Computed values

Crystal	Space group	Functional	Result
Ni$_{12}$Re$_{2}$W	I4/m	DFT-PBEsol	conventional cell volume 334.3 Å³; number of atoms in the cell 30
C$_{6}$Co$_{21}$Zr$_{2}$	Fm-3m	DFT-PBE	conventional cell volume 1143 Å³; number of atoms in the cell 116
CuAu-I AlAs$_{2}$In	-	DFT-r2SCAN	conventional cell volume (4 atoms) 101.9 Å³
Ba2NbN3	C2/c	DFT-r2SCAN	conventional cell volume 968.6 Å³; number of formula units Z 8
Fe3Ni2Au3	P2/m	DFT (LDA)	conventional cell volume 103.6 Å³; number of formula units Z 1
BaS$_{3}$Sn	Pnma	DFT-r2SCAN	conventional cell volume (20 atoms) 497.8 Å³
LiMn$_{3}$Pt$_{4}$Sn$_{4}$	P-43m	DFT-PBEsol	conventional cell volume (Z = 1) 231.0 Å³
GePd$_{2}$Si	Pmc2$_{1}$	DFT-PBEsol	conventional cell volume 121.6 Å³; number of formula units Z 2; volume per atom 15.20 Å³
KSbTe$_{2}$	R-3m	r²SCAN+rVV10	conventional cell volume (hexagonal axes) 420.6 Å³; number of formula units Z 3; volume per atom 35.05 Å³
BaLaNi2Bi2	P-3m1	DFT-PBEsol	conventional cell volume 158.2 Å³; number of formula units Z 1
As$_{2}$Mn$_{4}$Zr	P4$_{2}$/mnm	DFT-r2SCAN	conventional cell volume (14 atoms) 210.1 Å³
NbRu$_{2}$	I4/mmm	PET-MAD-S 1.6 (machine-learned potential)	conventional cell volume 90.58 Å³; number of formula units Z 2
CoIn$_{2}$	Fddd	DFT-r2SCAN	conventional cell volume (48 atoms) 887.0 Å³
Mn$_{2}$O$_{7}$Sr$_{4}$	Amm2	r²SCAN+U	conventional cell volume (26 atoms) 384.0 Å³; volume per atom 14.77 Å³
INPb$_{2}$	R-3m	DFT-r2SCAN	conventional cell volume (hexagonal axes) 311.8 Å³; number of atoms in the cell 12; volume per atom 25.98 Å³
HgBe2SeTe2	I-4m2	WC	conventional cell volume (12 atoms) 283.8 Å³